Calculated properties

TiNb2Ge2 (P4/mbm), element: Ge by PBEsol, harmonic → ω_upper/ω_lower for the first phonon band gap (PBEsol, 1 if none) 1, PBEsol zero-point energy 38.8 meV atom⁻¹, phonon entropy at 298 K calculated with the PBEsol functional 137.0 J/(mol K), PBEsol germanium phonon band center 215 cm⁻¹, germanium mean force constant ⟨F⟩ calculated with PBEsol 218 N/m, PBEsol rms displacement of Ge along one axis at 0 K 0.035 Å
Y2Au2Sn (P42/mnm) by PBEsol, harmonic → ω_upper/ω_lower for the first phonon band gap (PBEsol, 1 if none) 1, PBEsol zero-point energy 19.4 meV atom⁻¹, phonon entropy at 298 K calculated with the PBEsol functional 224.0 J/(mol K)
Lu3O4Cl (Cm, No. 8) by PBEsol, harmonic → ω_upper/ω_lower for the first phonon band gap (PBEsol, 1 if none) 1.16, PBEsol zero-point energy 52.8 meV atom⁻¹, phonon entropy at 298 K calculated with the PBEsol functional 196.8 J/(mol K), harmonic Cv(298 K) from PBEsol 166.4 J/(mol K)
NaLiNiH4 (Pmmm) by PBEsol, harmonic → ω_upper/ω_lower for the first phonon band gap (PBEsol, 1 if none) 1.06, PBEsol zero-point energy 129.3 meV atom⁻¹, phonon entropy at 298 K calculated with the PBEsol functional 102.9 J/(mol K), harmonic Cv(298 K) from PBEsol 96.6 J/(mol K)
rock salt titanium nitride (TiN) (Fm-3m, No. 225), element: N by PBEsol, harmonic → ω_upper/ω_lower for the first phonon band gap (PBEsol, 1 if none) 1.69, PBEsol zero-point energy 74.4 meV atom⁻¹, phonon entropy at 298 K calculated with the PBEsol functional 29.6 J/(mol K), harmonic Cv(298 K) from PBEsol 36.4 J/(mol K), PBEsol nitrogen phonon band center 539 cm⁻¹, PBEsol rms displacement of N along one axis at 298 K 0.057 Å; vs experimental value: standard entropy = 7.24 cal/(mol K) (NaCl type, 298 K), heat capacity = 37.07 J/(mol K) (rock-salt, 298 K)
Sr2Sn (Fm-3m) by PBEsol, harmonic → ω_upper/ω_lower for the first phonon band gap (PBEsol, 1 if none) 1, PBEsol zero-point energy 16.7 meV atom⁻¹, phonon entropy at 298 K calculated with the PBEsol functional 142.2 J/(mol K), harmonic Cv(298 K) from PBEsol 73.5 J/(mol K)
LaIrGe (I41md, No. 109) by PBEsol, harmonic → ω_upper/ω_lower for the first phonon band gap (PBEsol, 1 if none) 1.5, PBEsol zero-point energy 22.7 meV atom⁻¹, phonon entropy at 298 K calculated with the PBEsol functional 128.1 J/(mol K)
Ti2CN (R-3m, No. 166) by PBEsol, harmonic → ω_upper/ω_lower for the first phonon band gap (PBEsol, 1 if none) 1.14, PBEsol zero-point energy 79.7 meV atom⁻¹, phonon entropy at 298 K calculated with the PBEsol functional 53.6 J/(mol K), harmonic Cv(298 K) from PBEsol 70.0 J/(mol K)